We ran r2SCAN on the cesium lithium aluminum fluoride Cs2LiAl3F12 (R-3m) and found that its Pugh's ductility index (B/G) is 1.71, its vl is 5.14 km s⁻¹, its shear wave velocity is 2.94 km s⁻¹, its Debye sound velocity vD is 3.27 km s⁻¹, its characteristic Debye temperature Θ is 408 K and its theoretical minimum κL is 1.1 W/m·K.
We ran revTPSS on intermetallic BaAuSn3 (I4mm) ((001) in-plane biaxial strain of -2%) and found that its DOS within ~0.2 eV of EF is 0.244 states/eV per atom.
When Sr2Cu3AuAl4 (P-4m2) is calculated with r2SCAN, the density of states at the Fermi level with spin-orbit coupling is 0.45 per eV per atom.
We ran r2SCAN on ordered LaIn0.5Al2.5 (Amm2) and found that its ΔEf is -0.48 eV atom⁻¹.
When Ba3 La2 Nb2 O15 Ti2 (P-3m1) is calculated with mBJ, the calculated offset of the smallest direct gap above Eg from the modified Becke–Johnson (mBJ) potential is 0.01 eV.
We ran r2SCAN on KRu4O8 (I4/m) and found that its maximum sphere-projected spin moment is 0.80 μB, its average spin splitting in the highest 1 eV of occupied states is 0.044 eV, its average spin splitting within 1 eV above the conduction band minimum is 0.042 eV, its highest degree of spin polarisation of an electric current is 36 % and its stabilization energy of the best altermagnetic state over the best competing magnetic state is 7.0 meV per magnetic atom.
When orthorhombic CoB(001) on top of orthorhombic Zn2SnO4(101) [spinel (111)] is calculated with r2SCAN+rVV10 (remark: this method failed a lab check: work of separation), the ideal work of separation (W_sep) is 2.34 J m⁻².
We ran r2SCAN on Cu2 Nb1 Nd1 O8 Sr2 (I4/mcm) and found that its Néel temperature excluding 4f moments is 238 K, its MFA critical temperature neglecting the 4f magnetic moments is 399 K and its θCW without 4f moments is -308 K.